First-principles data

formula; symmetry; case; theory; remark; highest-frequency Γ mode without LO–TO splitting [cm-1]
Ca4Nb2O9; P21/c; -; r²SCAN; without LO-TO splitting; 796
rhombohedral La2FeZnO6; R-3, no. 148; pressurized to 20 GPa; r²SCAN; "doubtful; without LO-TO splitting"; 754
monoclinic barium azide; P2_1/m, no. 11; -; r²SCAN; without LO-TO splitting; 2197
orthorhombic V2MoO8; Cmm2, no. 35; -; r2SCAN+rVV10; "has imaginary modes; without LO-TO splitting"; 991
monoclinic MgCdSe2; Cm, no. 8; -; r2SCAN+rVV10; without LO-TO splitting; 297
tetragonal HfTi2Li3; P4/mmm, no. 123; -; HSE06; without LO-TO splitting; 425
hexagonal TiRuP; P-62m, no. 189; -; r²SCAN; without LO-TO splitting; 408
monoclinic VPtGe; P2_1/m, no. 11; (100) biaxial strain, ε = +4.5%; PET-OMat-S (machine-learned potential); without LO-TO splitting; 262
tetragonal BaAg2Sn2; I4/mmm, no. 139; (100) biaxial strain, ε = +1.5%; HISS; without LO-TO splitting; 153
La3CoAl3Si2; P-62m; -; PBEsol; without LO-TO splitting; 304
tetragonal Sn3Si7; I-4m2, no. 119; [110] axis strained uniaxially by -3%; PBEsol; without LO-TO splitting; 469
rhombohedral RbScTe2; R-3m, no. 166; -; AM05; without LO-TO splitting; 231
Hf4ZnGa; I422; -; PET-MAD-S 1.6 (machine-learned potential); without LO-TO splitting; 235
orthorhombic Nb4AsP3; Pmm2, no. 25; (001) biaxial strain, ε = -4.5%; PBEsol; without LO-TO splitting; 410
rhombohedral Mg2Zn3SSe4; R3m, no. 160; +1.6% biaxial strain parallel to (10-10), zero out-of-plane strain; PBEsol; without LO-TO splitting; 319
orthorhombic In6PAs5; C222, no. 21; -; PET-MAD-S 1.6 (machine-learned potential); without LO-TO splitting; 298
hexagonal KCuTe; P6_3/mmc, no. 194; -; r²SCAN; without LO-TO splitting; 180
trigonal WMo3Te2Se2S4; P3m1, no. 156; -; r2SCAN+rVV10; without LO-TO splitting; 450
monoclinic CaMg3Si4O12; C2, no. 5; -; r²SCAN; without LO-TO splitting; 1056
cubic CoMn; Pm-3m, no. 221; -; r²SCAN; without LO-TO splitting; 279
monoclinic KGd(SO4)2·H2O; P2_1/c, no. 14; -; r²SCAN; without LO-TO splitting; 3664
orthorhombic Ti2P2TeSe; Imm2, no. 44; -; PBEsol; without LO-TO splitting; 362
cupromolybdite (Cu3Mo2O9); -; -; r²SCAN; without LO-TO splitting; 996
SrIr2As2; I4/mmm; -; PET-OMAD-S (machine-learned potential); without LO-TO splitting; 250